ScMg2 in I41/amd by r2SCAN -> scandium 3d occupation number per atom 2.2, occupied Sc 3d band center relative to the Fermi level -0.91 eV
FeRhIr6 in P4/mmm by r2SCAN -> iron 3d occupation number per atom 6.5, occupied Fe 3d band center relative to the Fermi level -3.54 eV, rhodium 4d occupation number per atom 8.1, occupied Rh 4d band center relative to the Fermi level -3.65 eV, iridium 5d occupation number per atom 7.9, occupied Ir 5d band center relative to the Fermi level -3.68 eV
Sr2Pd3GaSi4 in P-4m2 by r2SCAN -> palladium 4d occupation number per atom 9.3, occupied Pd 4d band center relative to the Fermi level -3.90 eV, gallium 4s occupation number per atom 1.1, occupied Ga 4s band center relative to the Fermi level -7.19 eV, gallium 4p occupation number per atom 2.3, occupied Ga 4p band center relative to the Fermi level -4.10 eV
ZrTi2Rh3 in P4/mmm by r2SCAN -> zirconium 4d occupation number per atom 3.0, occupied Zr 4d band center relative to the Fermi level -2.14 eV, titanium 3d occupation number per atom 2.7, occupied Ti 3d band center relative to the Fermi level -3.03 eV, rhodium 4d occupation number per atom 8.3, occupied Rh 4d band center relative to the Fermi level -3.44 eV
Nb2FeAl3 in P63/mmc by r2SCAN -> niobium 4d occupation number per atom 4.3, occupied Nb 4d band center relative to the Fermi level -1.89 eV, iron 3d occupation number per atom 6.8, occupied Fe 3d band center relative to the Fermi level -2.35 eV, aluminum 3p occupation number per atom 2.3, occupied Al 3p band center relative to the Fermi level -3.60 eV
Sr2SeF2 in I4/mmm by r2SCAN -> selenium 4p occupation number per atom 5.4, barycentre of the filled part of the Se 4p band referenced to the valence band edge Ev -1.15 eV, fluorine 2p occupation number per atom 5.8, barycentre of the filled part of the F 2p band referenced to the valence band edge Ev -5.20 eV
Ba6IrBi2 in P21/c by r2SCAN+rVV10 -> bismuth 6p occupation number per atom 4.9, occupied Bi 6p band center relative to the Fermi level -1.86 eV
HfFeCo2 in R-3m by r2SCAN -> hafnium 5d occupation number per atom 3.2, occupied Hf 5d band center relative to the Fermi level -2.79 eV, iron 3d occupation number per atom 6.7, occupied Fe 3d band center relative to the Fermi level -3.08 eV, cobalt 3d occupation number per atom 7.8, occupied Co 3d band center relative to the Fermi level -2.61 eV
AmGeF7 in P21 by r2SCAN -> americium 6d occupation number per atom 0.9, barycentre of the filled part of the Am 6d band referenced to the valence band edge Ev -5.54 eV, americium 5f occupation number per atom 6.1, barycentre of the filled part of the Am 5f band referenced to the valence band edge Ev -0.44 eV, germanium 4s occupation number per atom 0.5, barycentre of the filled part of the Ge 4s band referenced to the valence band edge Ev -10.03 eV
La8Cu2Au in C2/m by r2SCAN -> lanthanum 5d occupation number per atom 2.3, occupied La 5d band center relative to the Fermi level -1.23 eV, lanthanum 4f occupation number per atom 0.1, occupied La 4f band center relative to the Fermi level -1.02 eV, copper 3d occupation number per atom 9.6, occupied Cu 3d band center relative to the Fermi level -3.25 eV
ErCu3Fe4O12 in Im-3 by r2SCAN+U -> erbium 5d occupation number per atom 1.1, barycentre of the filled part of the Er 5d band referenced to the valence band edge Ev -3.25 eV, copper 3d occupation number per atom 9.1, barycentre of the filled part of the Cu 3d band referenced to the valence band edge Ev -3.97 eV, iron 3d occupation number per atom 5.6, barycentre of the filled part of the Fe 3d band referenced to the valence band edge Ev -5.52 eV
Pd6Zn2B in Fm-3m by r2SCAN -> palladium 4d occupation number per atom 9.4, occupied Pd 4d band center relative to the Fermi level -2.71 eV, zinc 3d occupation number per atom 10, occupied Zn 3d band center relative to the Fermi level -6.80 eV, boron 2p occupation number per atom 2.2, occupied B 2p band center relative to the Fermi level -5.13 eV